First-principles data

compound  space group  method  extinction coefficient at 193 nm
Na2HI  P4/mmm  PBEsol+D3  0.750